Computed values

Q: What does r²SCAN give for ScCuAs2 (I4/mmm, tetragonal)?
A: The mean Bader atomic volume of scandium is 11.1 Å³, the mean Bader atomic volume of copper is 12.6 Å³ and the mean Bader atomic volume of arsenic is 22.1 Å³.

Task: estimate the r²SCAN result for Ba2SmSbO6 (Fm-3m).
Answer: mean Bader atomic volume of barium 23.5 Å³, mean Bader atomic volume of samarium 14.4 Å³, mean Bader atomic volume of antimony 8.7 Å³ and mean Bader atomic volume of oxygen 14.2 Å³

Task: estimate the r²SCAN result for K2GaB5O10·4H2O (C2221).
Answer: mean Bader atomic volume of potassium 20.4 Å³, mean Bader atomic volume of gallium 8.6 Å³, mean Bader atomic volume of hydrogen 2.4 Å³, mean Bader atomic volume of boron 1.6 Å³ and mean Bader atomic volume of oxygen 17.7 Å³

Task: estimate the r²SCAN result for W<sub>6</sub>B<sub>4</sub>C (Pbam).
Answer: mean Bader atomic volume of tungsten 12.9 Å³, mean Bader atomic volume of boron 8.6 Å³ and mean Bader atomic volume of carbon 8.8 Å³

Task: estimate the r²SCAN result for Ti2Mn5AlB2 (P4/mbm).
Answer: mean Bader atomic volume of titanium 10.0 Å³, mean Bader atomic volume of manganese 13.2 Å³, mean Bader atomic volume of aluminum 10.4 Å³ and mean Bader atomic volume of boron 10.0 Å³

Task: estimate the r²SCAN result for Y<sub>6</sub>MnAl<sub>2</sub> (P-62m).
Answer: mean Bader atomic volume of yttrium 21.3 Å³, mean Bader atomic volume of manganese 39.4 Å³ and mean Bader atomic volume of aluminum 40.7 Å³

Task: estimate the r²SCAN result for Y<sub>2</sub>RuAuAl<sub>4</sub> (Amm2).
Answer: mean Bader atomic volume of yttrium 16.0 Å³, mean Bader atomic volume of ruthenium 34.5 Å³, mean Bader atomic volume of gold 34.2 Å³ and mean Bader atomic volume of aluminum 13.5 Å³

Q: What does r²SCAN give for SrLa<sub>2</sub>Si<sub>2</sub> (P4/mbm)?
A: The mean Bader atomic volume of strontium is 21.2 Å³, the mean Bader atomic volume of lanthanum is 28.3 Å³ and the mean Bader atomic volume of silicon is 32.5 Å³.

Task: estimate the r²SCAN result for Ba2GeF8 (C2/m).
Answer: mean Bader atomic volume of barium 24.1 Å³, mean Bader atomic volume of germanium 5.4 Å³ and mean Bader atomic volume of fluorine 14.3 Å³

Q: What does r2SCAN+rVV10 give for KLuBeSe<sub>3</sub> (Cmcm)?
A: The mean Bader atomic volume of potassium is 21.2 Å³, the mean Bader atomic volume of lutetium is 14.0 Å³, the mean Bader atomic volume of beryllium is 2.6 Å³ and the mean Bader atomic volume of selenium is 37.1 Å³.

Task: estimate the r²SCAN result for Sc5Se4S (Immm).
Answer: mean Bader atomic volume of scandium 11.4 Å³, mean Bader atomic volume of selenium 28.8 Å³ and mean Bader atomic volume of sulfur 25.8 Å³

Q: What does r²SCAN give for Er<sub>2</sub>Zn<sub>17</sub> (R-3m)?
A: The mean Bader atomic volume of erbium is 16.9 Å³ and the mean Bader atomic volume of zinc is 15.1 Å³.

Q: What does r2SCAN+U+rVV10 give for Bi<sub>2</sub>FeO(SeO<sub>3</sub>)<sub>2</sub>Cl<sub>3</sub> (P2<sub>1</sub>/m)?
A: The mean Bader atomic volume of bismuth is 18.4 Å³, the mean Bader atomic volume of iron is 7.6 Å³, the mean Bader atomic volume of selenium is 13.8 Å³, the mean Bader atomic volume of chlorine is 27.1 Å³ and the mean Bader atomic volume of oxygen is 13.7 Å³.

Task: estimate the r²SCAN result for LaScMgSn<sub>2</sub> (I-4m2).
Answer: mean Bader atomic volume of lanthanum 26.8 Å³, mean Bader atomic volume of scandium 14.3 Å³, mean Bader atomic volume of magnesium 7.9 Å³ and mean Bader atomic volume of tin 43.4 Å³

Q: What does r²SCAN give for Ag<sub>6</sub>Se<sub>2</sub>ClF (R3)?
A: The mean Bader atomic volume of silver is 18.6 Å³, the mean Bader atomic volume of selenium is 25.3 Å³, the mean Bader atomic volume of chlorine is 25.6 Å³ and the mean Bader atomic volume of fluorine is 12.7 Å³.

Task: estimate the r²SCAN result for Mg3Rh2Ag2 (Cmmm).
Answer: mean Bader atomic volume of magnesium 5.4 Å³, mean Bader atomic volume of rhodium 25.6 Å³ and mean Bader atomic volume of silver 23.9 Å³